| Formula | Symmetry | Method | Result |
|---|---|---|---|
| Cd₂Si₃Se₇S | Cm | r2SCAN | unit cell volume 782.6 Å³; number of atoms in the cell 26; volume per atom 30.10 Å³ |
| Th₃Sb₄ | I4̄3d | HSE06 | unit cell volume 832.4 Å³; number of atoms in the cell 28 |
| La₂CdSi | Amm2 | PET-OMAD-S (machine-learned potential) | unit cell volume (Z = 2) 221.2 Å³ |
| Cu₅AlZnGa | Fmm2 | PET-OMAD-S (machine-learned potential) | unit cell volume (32 atoms) 393.5 Å³; volume per atom 12.30 Å³ |
| Co3PdGeSi3 | Pm | MACE-MPA-0 (machine-learned potential) | unit cell volume 102.3 Å³; number of formula units Z 1; volume per atom 12.79 Å³ |
| MoFe₂Pt₃ | P4/mmm | PET-OMat-S (machine-learned potential) | unit cell volume 86.82 Å³; number of atoms in the cell 6 |
| PdAuBi₈ | C222 | PBEsol | unit cell volume (Z = 2) 565.3 Å³ |
| ZrPd₃ | I4/mmm | PET-OMAD-S (machine-learned potential) | unit cell volume (Z = 2) 126.0 Å³ |
| CeRhAs | Pnma | SCAN | unit cell volume (Z = 4) 237.4 Å³; volume per atom 19.78 Å³ |
| SrLu2O4 | Fd-3m | r2SCANh | unit cell volume 885.4 Å³; number of formula units Z 8 |
| D022 NbAl₃ | - | PBE | unit cell volume (8 atoms) 128.3 Å³ |
| Ba₁₆Cu₇ThHfTe₇O₄₈ | Amm2 | r2SCAN+U | unit cell volume (Z = 2) 2246 Å³; volume per atom 14.04 Å³ |